DFT results

| compound | symmetry | functional | result |
|---|---|---|---|
| Y$_8$InSe$_4$ | No. 87 | r2SCAN+rVV10 | Im ε$_{inter}$ at ħω = 3 eV 7.0; Im ε$_{inter}$ at ħω = 5 eV 5.6 |
| Mo$_2$GaC MAX phase | - | DFT (LDA) | lowest optical phonon frequency at Γ (imaginary shown as negative) 84.64 cm-1 |
| TlMnInBr$_4$ | No. 11 | r2SCAN+U+rVV10 | E(VB) − E(VB−1) in the spin channel of the valence-band maximum 0.02 eV |
| blödite-type Na$_2$Mn(SO$_4$)$_2$·4H$_2$O | - | r2SCAN+U | principal component of the electric field gradient at the sodium site -0.67 ×10²¹ V/m²; asymmetry parameter of the electric field gradient at Na 0.39; unsigned quadrupole coupling constant (QCC) of Na 1.70 MHz; highest nuclear quadrupole resonance frequency of sodium 0.869 MHz; principal component of the electric field gradient at the manganese site -1.72 ×10²¹ V/m²; asymmetry parameter of the electric field gradient at Mn 0.51 |